Calculated properties

r2SCAN predicts that a neutral N vacancy in Ti6N5 in C2/m (N-rich) has an energy of formation of 3.21 eV. r2SCAN predicts that neutral Va_Si in Co4Si7Zr4 in No. 139 (8i site at (0.41, 0, 0), Si-rich conditions) has an energy of formation of 1.98 eV.